{"compound": "Zr₂WGe₂Si₄", "space_group": "C222", "system": "on the lattice of Ta2WGe2Si4", "method": "BLYP", "DOS near E_F (about ±0.2 eV) [states/eV per atom]": 0.231}
{"compound": "Au₄Ag₂Cd₃", "space_group": "C2/m", "method": "GGA-PBEsol", "DOS near E_F (about ±0.2 eV) [states/eV per atom]": 0.331}
{"compound": "YP", "space_group": "Fm3̄m", "method": "MS-B86bl", "DOS near E_F (about ±0.2 eV) [states/eV per atom]": 0.081}
{"compound": "ZrIr₂Au", "space_group": "P4/mmm", "system": "+1% uniaxial strain along [001]", "method": "vdW-DF", "DOS near E_F (about ±0.2 eV) [states/eV per atom]": 0.777, "⟨v_F⟩ [10⁵ m/s]": 3.368}
{"compound": "Pd₅SnTe₂", "space_group": "I4/mmm", "method": "HSE06+D3(BJ)", "DOS near E_F (about ±0.2 eV) [states/eV per atom]": 0.298}
{"compound": "BaAgZn₂", "space_group": "R3̄m", "method": "r2SCAN meta-GGA", "DOS near E_F (about ±0.2 eV) [states/eV per atom]": 0.628, "⟨v_F⟩ [10⁵ m/s]": 5.334}
{"compound": "Bi2Te3-type In2Te3", "space_group": "R-3m", "system": "+2.4% uniaxial strain along [0001], other dimensions held", "method": "DFT-LDA", "DOS near E_F (about ±0.2 eV) [states/eV per atom]": 0.399}
{"compound": "Sc4FeCo", "space_group": "P4/mmm", "method": "WC", "DOS near E_F (about ±0.2 eV) [states/eV per atom]": 0.669, "spin polarization ratio near the Fermi energy [%]": 9.98, "maximum site-projected spin moment [μ_B]": 0.680}